Simulation summary

formula & space group & theory & result \\
\hline
Ca5SrSSe3Te2 & Cm, No. 8 & HSE06 & cell volume V (Z = 2) 688.5 Å³; volume per atom 28.69 Å³ \\
CaP3 & P-1, No. 2 & r²SCAN & volume of the conventional unit cell 162.2 Å³; number of atoms in the cell 8 \\
Li2Ni31O32 & P-3m1 & r2SCAN+U & cell volume V (65 atoms) 590.2 Å³ \\
W4Se7Te & P3m1 & PET-MAD-S 1.6+D3(BJ) (machine-learned potential) & unit-cell volume (12 atoms) 256.1 Å³; volume per atom 21.34 Å³ \\
RhCo3Si8 & Pm-3m, No. 221 & r²SCAN & cell volume 156.9 Å³; number of atoms in the cell 12 \\
beta-ZrNI & - & r2SCAN+rVV10 & volume of the unit cell (hexagonal axes) 379.1 Å³; number of atoms in the cell 18; volume per atom 21.06 Å³ \\
TaLiO3 & Pnma, No. 62 & r²SCAN & volume of the conventional unit cell 202.8 Å³; number of atoms in the cell 20 \\
Au4LuYO8 & I-4, No. 82 & PBEsol & volume of the conventional unit cell 349.6 Å³; number of atoms in the cell 28 \\